First-principles data

| Formula | Space group | Case | Theory | ⟨δ⟩ relative to Ir metal [mm/s] |
|---|---|---|---|---|
| Hf6RhIr5 | C2/m | 193Ir Mössbauer spectrum | DFT (r2SCAN) | 1.72 |
| IrSn3S | C2/c, monoclinic | 193Ir nuclear gamma resonance (NGR) spectrum | DFT (r2SCAN) | -0.13 |